Calculated properties

## Dy₅Mo₂O₁₂ in #12
DFT-r2SCAN results
unit-cell volume: 498.2 Å³
number of formula units Z: 2

## SnGe₅SiC in #6
DFT-PBEsol results
unit-cell volume: 164.1 Å³
number of atoms in the cell: 8

## SrPdP in #194
DFT-r2SCAN results
unit cell volume: 132.1 Å³
number of atoms in the cell: 6
volume per atom: 22.02 Å³

## VRu₃ in #25
DFT-PBEsol results
volume of the unit cell: 52.99 Å³
number of atoms in the cell: 4

## ZnBeS₂ in #160
HSE06+D3 results
unit-cell volume (hexagonal axes, Z = 3): 197.5 Å³

## beryllium sulfate (BeSO₄) in #82
DFT-r2SCAN results
volume of the conventional unit cell (12 atoms): 139.5 Å³

## SrHgO₂ in #62
DFT-PBEsol results
cell volume (16 atoms): 249.6 Å³

## SrAu₃Si in #129
DFT-r2SCAN results
cell volume V (Z = 2): 214.3 Å³
volume per atom: 21.43 Å³

## Nb2CSb2 in P-3m1
r2SCAN+rVV10 results
unit cell volume (Z = 1): 96.75 Å³
volume per atom: 19.35 Å³

## SiGe in #156
GFN1-xTB (tight binding) results
unit cell volume: 184.9 Å³
number of formula units Z: 4

## zinc rhodium oxide spinel
MACE-MPA-0 (machine-learned potential) results
unit cell volume (Z = 8): 647.0 Å³
volume per atom: 11.55 Å³

## K2CrO3 in Cmcm
DFT-r2SCAN results
unit cell volume (Z = 4): 429.6 Å³